Crystal & Symmetry & Theory & Remark & Result \\
\hline
ZnCuTi$_{2}$ & Cmmm, No. 65 & r2SCAN & another spin order may be lower & net magnetic moment 1.70 μB per formula unit \\
Pt$_{3}$Ni$_{2}$ & C2/m, No. 12 & r2SCAN & - & magnetic moment 2.97 μB/formula unit \\
MgV3Mn4O12 & R-3 & r2SCAN & another spin order may be lower & total magnetic moment per formula unit 21.0 Bohr magnetons \\
Sr2ZrFeO6 & Fm-3m & r2SCAN & other calculations of this phase find no net moment & total magnetic moment per formula unit 4.0 Bohr magnetons \\
Na5NiO2S & P4/mmm & r2SCAN & - & magnetic moment per formula unit 0.00 μB \\
MoNbSe$_{2}$Te$_{2}$ & P3m1, No. 156 & r²SCAN+rVV10 & doubtful: two programs disagree under rVV10; another spin order may be lower & magnetic moment per formula unit 0.84 μB \\
Na2FeSnS4 & I-4 & r2SCAN & - & net magnetic moment 4.0 μB/formula unit \\
CoCuF$_{6}$ & C2/m, No. 12 & r²SCAN+U & - & total moment μ$_{tot}$ 6.0 μB per formula unit \\